formula & symmetry & theory & result & experiment \\
\hline
Rh3IrPt12 & P4/mmm, #123 & r2SCAN meta-GGA & hull distance 31 meV atom⁻¹; cohesive energy 5.71 eV per atom; DOS(E_F) 1.56 per eV per atom; γ_band 58.7 mJ/(mol K²); volumetric mass density 19.76 g cm⁻³; SOC-corrected formation energy 0.003 eV per atom & - \\
Mn2CrGe & F-43m, #216 & r2SCAN meta-GGA & hull distance 85 meV atom⁻¹; cohesive energy 3.51 eV per atom; DOS(E_F) 0.45 per eV per atom; γ_band 4.28 mJ/(mol K²); volumetric mass density 6.66 g cm⁻³ & - \\
LaYIr2Ge4 & Immm & r2SCAN meta-GGA & hull distance 0.0 meV atom⁻¹; cohesive energy 5.63 eV per atom; DOS(E_F) 0.37 per eV per atom; γ_band 6.88 mJ/(mol K²); volumetric mass density 9.53 g cm⁻³; SOC-corrected formation energy -0.899 eV per atom & - \\
Sc2CuAs2 & P63/mmc, #194 & r2SCAN meta-GGA & hull distance 113 meV atom⁻¹; cohesive energy 4.70 eV per atom; DOS(E_F) 0.38 per eV per atom; γ_band 4.50 mJ/(mol K²); volumetric mass density 5.55 g cm⁻³ & - \\
MnNi3Cu & C2 & r2SCAN meta-GGA & hull distance 119 meV atom⁻¹; cohesive energy 4.26 eV per atom; DOS(E_F) 0.81 per eV per atom; γ_band 9.55 mJ/(mol K²); volumetric mass density 8.62 g cm⁻³ & - \\
Ti2CoNi & Amm2, #38 & r2SCAN meta-GGA & hull distance 85 meV atom⁻¹; cohesive energy 5.01 eV per atom; DOS(E_F) 0.79 per eV per atom; γ_band 7.44 mJ/(mol K²); volumetric mass density 6.65 g cm⁻³ & - \\
BaYMg17 & R3m, #160 & r2SCAN meta-GGA & hull distance 15 meV atom⁻¹; cohesive energy 1.90 eV per atom; DOS(E_F) 0.48 per eV per atom; γ_band 21.3 mJ/(mol K²); volumetric mass density 2.22 g cm⁻³ & - \\
Mn2Co2NiIrAl2 & P-4m2, #115 & r2SCAN meta-GGA & hull distance 17 meV atom⁻¹; cohesive energy 4.90 eV per atom; DOS(E_F) 0.28 per eV per atom; γ_band 5.28 mJ/(mol K²); volumetric mass density 9.02 g cm⁻³; SOC-corrected formation energy -0.536 eV per atom & - \\
ScFeZn4 & F-43m, #216 & r2SCAN meta-GGA & hull distance 102 meV atom⁻¹; cohesive energy 2.59 eV per atom; DOS(E_F) 0.42 per eV per atom; γ_band 5.94 mJ/(mol K²); volumetric mass density 6.80 g cm⁻³ & - \\
CsCoPu2S4 & Cmcm, #63 & r2SCAN meta-GGA & hull distance 16 meV atom⁻¹; cohesive energy 4.67 eV per atom; DOS(E_F) 0.28 per eV per atom; γ_band 5.36 mJ/(mol K²); volumetric mass density 6.62 g cm⁻³; SOC-corrected formation energy -1.678 eV per atom & - \\
LaPdPtAl & R3m, #160 & r2SCAN meta-GGA & hull distance 31 meV atom⁻¹; cohesive energy 5.39 eV per atom; DOS(E_F) 0.55 per eV per atom; γ_band 5.20 mJ/(mol K²); volumetric mass density 9.30 g cm⁻³; SOC-corrected formation energy -1.057 eV per atom & - \\
RhPt3Zn4 & P4/mmm & r2SCAN meta-GGA & hull distance 14 meV atom⁻¹; cohesive energy 4.14 eV per atom; DOS(E_F) 0.19 per eV per atom; γ_band 3.52 mJ/(mol K²); volumetric mass density 14.23 g cm⁻³; SOC-corrected formation energy -0.565 eV per atom & - \\
LaNiRhSnP & P4/nmm, #129 & r2SCAN meta-GGA & hull distance 26 meV atom⁻¹; cohesive energy 5.08 eV per atom; DOS(E_F) 0.58 per eV per atom; γ_band 6.85 mJ/(mol K²); volumetric mass density 8.29 g cm⁻³; SOC-corrected formation energy -0.944 eV per atom & - \\
La2Au3Al4Si & P-4m2, #115 & r2SCAN meta-GGA & hull distance 28 meV atom⁻¹; cohesive energy 4.48 eV per atom; DOS(E_F) 0.35 per eV per atom; γ_band 8.3 mJ/(mol K²); volumetric mass density 8.15 g cm⁻³; SOC-corrected formation energy -0.793 eV per atom & - \\
SrZn2Bi2 & Fmmm & r2SCAN+rVV10 & hull distance 118 meV atom⁻¹; cohesive energy 2.42 eV per atom; DOS(E_F) 0.25 per eV per atom; γ_band 2.90 mJ/(mol K²); volumetric mass density 7.87 g cm⁻³; SOC-corrected formation energy -0.322 eV per atom & - \\
La4Ag3Zn & P4/mmm & r2SCAN meta-GGA & hull distance 5 meV atom⁻¹; cohesive energy 3.50 eV per atom; DOS(E_F) 0.85 per eV per atom; γ_band 16.08 mJ/(mol K²); volumetric mass density 7.15 g cm⁻³ & - \\
LaY6Te8 & Fm-3m & r2SCAN+rVV10 & hull distance 31 meV atom⁻¹; cohesive energy 5.00 eV per atom; DOS(E_F) 0.38 per eV per atom; γ_band 13.7 mJ/(mol K²); volumetric mass density 6.08 g cm⁻³; SOC-corrected formation energy -1.636 eV per atom & - \\
ScMg14In & P4/mmm & r2SCAN meta-GGA & hull distance 75 meV atom⁻¹; cohesive energy 1.90 eV per atom; DOS(E_F) 0.57 per eV per atom; γ_band 21.4 mJ/(mol K²); volumetric mass density 2.27 g cm⁻³ & - \\
Sr2GaIrO6 & C2/m, #12 & r2SCAN meta-GGA & hull distance 17 meV atom⁻¹; cohesive energy 5.20 eV per atom; DOS(E_F) 0.28 per eV per atom; γ_band 6.5 mJ/(mol K²); volumetric mass density 7.43 g cm⁻³; SOC-corrected formation energy -2.159 eV per atom & - \\
Ca3Cd2Tl & Cmmm, #65 & r2SCAN meta-GGA & hull distance 3 meV atom⁻¹; cohesive energy 2.18 eV per atom; DOS(E_F) 0.53 per eV per atom; γ_band 7.56 mJ/(mol K²); volumetric mass density 5.42 g cm⁻³; SOC-corrected formation energy -0.453 eV per atom & - \\
Mg6PtIn3 & Pnnm & r2SCAN meta-GGA & hull distance 60 meV atom⁻¹; cohesive energy 2.59 eV per atom; DOS(E_F) 0.33 per eV per atom; γ_band 7.8 mJ/(mol K²); volumetric mass density 5.17 g cm⁻³; SOC-corrected formation energy -0.267 eV per atom & - \\
NdCo9Si2 & I41/amd & r2SCAN meta-GGA & hull distance 99 meV atom⁻¹; DOS(E_F) 0.70 per eV per atom; γ_band 19.9 mJ/(mol K²); volumetric mass density 8.10 g cm⁻³; total moment (4f moments not included) 12.82 μB per formula unit & - \\
V2MoCo9 & R3m, #160 & r2SCAN meta-GGA & hull distance 81 meV atom⁻¹; cohesive energy 4.77 eV per atom; DOS(E_F) 0.64 per eV per atom; γ_band 18.0 mJ/(mol K²); volumetric mass density 9.18 g cm⁻³ & - \\
BaAu2In3 & C2/m, #12 & r2SCAN meta-GGA & hull distance 26 meV atom⁻¹; cohesive energy 3.25 eV per atom; DOS(E_F) 0.37 per eV per atom; γ_band 5.28 mJ/(mol K²); volumetric mass density 9.38 g cm⁻³; SOC-corrected formation energy -0.579 eV per atom & - \\
Mg5Ga4Bi & P4/mmm, #123 & r2SCAN meta-GGA & hull distance 114 meV atom⁻¹; cohesive energy 2.31 eV per atom; DOS(E_F) 0.37 per eV per atom; γ_band 8.6 mJ/(mol K²); volumetric mass density 4.97 g cm⁻³; SOC-corrected formation energy -0.088 eV per atom & - \\
La14Co3Au6 & P3m1 & r2SCAN meta-GGA & hull distance 53 meV atom⁻¹; cohesive energy 4.36 eV per atom; DOS(E_F) 1.02 per eV per atom; γ_band 55.2 mJ/(mol K²); volumetric mass density 8.08 g cm⁻³; SOC-corrected formation energy -0.476 eV per atom & - \\
Ni8SiP2 & Immm, #71 & r2SCAN meta-GGA & hull distance 57 meV atom⁻¹; cohesive energy 4.84 eV per atom; DOS(E_F) 0.55 per eV per atom; γ_band 14.2 mJ/(mol K²); volumetric mass density 7.90 g cm⁻³ & - \\
BaHf4Te8 & R-3m, #166 & r2SCAN+rVV10 & hull distance 39 meV atom⁻¹; cohesive energy 4.86 eV per atom; DOS(E_F) 0.33 per eV per atom; γ_band 10.1 mJ/(mol K²); volumetric mass density 6.76 g cm⁻³; SOC-corrected formation energy -1.085 eV per atom & - \\
BaCuInSn2 & Imm2, #44 & r2SCAN meta-GGA & hull distance 2 meV atom⁻¹; cohesive energy 3.41 eV per atom; DOS(E_F) 0.28 per eV per atom; γ_band 3.35 mJ/(mol K²); volumetric mass density 6.89 g cm⁻³; SOC-corrected formation energy -0.443 eV per atom & - \\
Hf6RuIr5 & P2/m, #10 & r2SCAN meta-GGA & hull distance 73 meV atom⁻¹; cohesive energy 7.62 eV per atom; DOS(E_F) 0.51 per eV per atom; γ_band 14.4 mJ/(mol K²); volumetric mass density 17.06 g cm⁻³; SOC-corrected formation energy -0.953 eV per atom & - \\
Ti6AlGe & P-6m2, #187 & r2SCAN meta-GGA & hull distance 34 meV atom⁻¹; cohesive energy 4.81 eV per atom; DOS(E_F) 0.61 per eV per atom; γ_band 11.52 mJ/(mol K²); volumetric mass density 4.95 g cm⁻³ & - \\
β-Mn-type Mo3Al2C & - & r2SCAN meta-GGA & hull distance 61 meV atom⁻¹; cohesive energy 5.48 eV per atom; DOS(E_F) 0.61 per eV per atom; γ_band 8.64 mJ/(mol K²); volumetric mass density 7.30 g cm⁻³ & Sommerfeld coefficient = 18 mJ/(mol K²) (β-Mn type, polycrystal, specific heat) \\